DFT results

formula & symmetry & functional & result \\
\hline
TiCrF6 & I4/mmm, tetragonal & r2SCAN with spin–orbit coupling & μ_orb of Cr (spins ∥ c) -0.038 Bohr magnetons; μ_orb of Ti (spins ∥ c) -0.001 Bohr magnetons; orbital magnetic moment of chromium with spins along [110] -0.017 Bohr magnetons; orbital magnetic moment of titanium with spins along [110] -0.003 Bohr magnetons \\
ZnCoFe & I4mm, tetragonal & r2SCAN with spin–orbit coupling & μ_orb of Co (spins ∥ c) 0.062 Bohr magnetons; orbital moment of Co for a-axis magnetisation 0.064 Bohr magnetons \\
Ga5Fe2Hf4 & P2/m, monoclinic & r2SCAN with spin–orbit coupling & Fe orbital moment for magnetization along the b axis 0.035 Bohr magnetons \\
TiFePd14 & P4/mmm & r2SCAN with spin–orbit coupling & μ_orb of Ti (spins ∥ c) -0.003 Bohr magnetons; orbital moment of Ti for a-axis magnetisation -0.002 Bohr magnetons \\
Co4Fe2Ge2C & I4/mmm, tetragonal & r2SCAN with spin–orbit coupling & μ_orb of Co (spins ∥ c) 0.031 Bohr magnetons; orbital moment of Co for a-axis magnetisation 0.043 Bohr magnetons; orbital moment of C for a-axis magnetisation -0.001 Bohr magnetons \\
In5MnSc & P4/mmm, tetragonal & r2SCAN with spin–orbit coupling & μ_orb of Sc (spins ∥ c) -0.005 Bohr magnetons \\
CoMnTiHf & P4mm, tetragonal & r2SCAN with spin–orbit coupling & μ_orb of Mn (spins ∥ c) 0.002 Bohr magnetons; μ_orb of Co (spins ∥ c) 0.045 Bohr magnetons; orbital moment of Ti for a-axis magnetisation -0.005 Bohr magnetons \\
IrNi4Mn & Cmmm, orthorhombic & r2SCAN with spin–orbit coupling & Mn orbital moment for magnetization along the b axis 0.079 Bohr magnetons; Ir orbital moment for magnetization along the b axis -0.046 Bohr magnetons \\
Al12Fe & Im-3, cubic & r2SCAN with spin–orbit coupling & orbital moment of Fe for a-axis magnetisation 0.026 Bohr magnetons \\
In3Rh4Mn & P4/mmm, tetragonal & r2SCAN with spin–orbit coupling & orbital moment of Rh for a-axis magnetisation 0.002 Bohr magnetons \\
Hf3Zr3FeAl2 & P-62m & r2SCAN with spin–orbit coupling & μ_orb of Hf (spins ∥ c) -0.005 Bohr magnetons; orbital magnetic moment of zirconium with spins along [120] 0.000 Bohr magnetons; orbital magnetic moment of iron with spins along [120] 0.022 Bohr magnetons \\
Mo3FeS4 & P-1, triclinic & r2SCAN with spin–orbit coupling & Fe orbital moment for magnetization along [0.25 0.49 1] 0.058 Bohr magnetons; Fe orbital moment for magnetization along [1 −0.05 −0.17] 0.054 Bohr magnetons \\
Co2FeTa & P4/mmm, tetragonal & r2SCAN with spin–orbit coupling & μ_orb of Fe (spins ∥ c) 0.058 Bohr magnetons; μ_orb of Co (spins ∥ c) 0.025 Bohr magnetons; orbital moment of Co for a-axis magnetisation 0.030 Bohr magnetons \\
Ir4Rh4Ni & I4/mmm, tetragonal & r2SCAN with spin–orbit coupling & μ_orb of Rh (spins ∥ c) 0.005 Bohr magnetons \\
Ni3Co6MoTi2 & R3m, rhombohedral & r2SCAN with spin–orbit coupling & μ_orb of Ni (spins ∥ c) 0.012 Bohr magnetons \\
IrRhMnTi & F-43m, cubic & r2SCAN with spin–orbit coupling & orbital moment of Mn for a-axis magnetisation 0.021 Bohr magnetons; orbital moment of Rh for a-axis magnetisation 0.021 Bohr magnetons; orbital moment of Ir for a-axis magnetisation 0.023 Bohr magnetons \\
Ru4CoSc5 & P4/mmm, tetragonal & r2SCAN with spin–orbit coupling & μ_orb of Co (spins ∥ c) 0.040 Bohr magnetons; orbital moment of Co for a-axis magnetisation 0.044 Bohr magnetons \\
MnAsO4 & Cmmm, orthorhombic & r2SCAN with spin–orbit coupling & Mn orbital moment for magnetization along [0.01 1 0] -0.021 Bohr magnetons \\
Ir2CoSc4 & R-3m, rhombohedral & r2SCAN with spin–orbit coupling & orbital moment of Co for a-axis magnetisation 0.057 Bohr magnetons; orbital moment of Ir for a-axis magnetisation 0.007 Bohr magnetons; orbital magnetic moment of cobalt with spins along [241] 0.052 Bohr magnetons; orbital magnetic moment of iridium with spins along [241] 0.006 Bohr magnetons \\
Ir9RhMn2 & P4/mmm, tetragonal & r2SCAN with spin–orbit coupling & μ_orb of Mn (spins ∥ c) 0.075 Bohr magnetons; orbital moment of Mn for a-axis magnetisation 0.090 Bohr magnetons \\
Ir3Ni & R-3m, rhombohedral & r2SCAN with spin–orbit coupling & μ_orb of Ni (spins ∥ c) 0.062 Bohr magnetons \\
FeCo2Ge & P4/mmm, tetragonal & r2SCAN with spin–orbit coupling & μ_orb of Co (spins ∥ c) 0.037 Bohr magnetons; orbital moment of Co for a-axis magnetisation 0.041 Bohr magnetons \\
GaPt9V2 & P4/mmm, tetragonal & r2SCAN with spin–orbit coupling & μ_orb of V (spins ∥ c) 0.038 Bohr magnetons; orbital moment of V for a-axis magnetisation 0.037 Bohr magnetons \\
Co5MnHf6 & Cmmm, orthorhombic & r2SCAN with spin–orbit coupling & μ_orb of Mn (spins ∥ c) 0.001 Bohr magnetons \\
ZnNi2Fe & I4/mmm, tetragonal & r2SCAN with spin–orbit coupling & μ_orb of Ni (spins ∥ c) 0.038 Bohr magnetons; orbital moment of Ni for a-axis magnetisation 0.033 Bohr magnetons \\
Al2Rh4NiMg & P4/mmm, tetragonal & r2SCAN with spin–orbit coupling & μ_orb of Ni (spins ∥ c) 0.090 Bohr magnetons; orbital moment of Ni for a-axis magnetisation 0.091 Bohr magnetons \\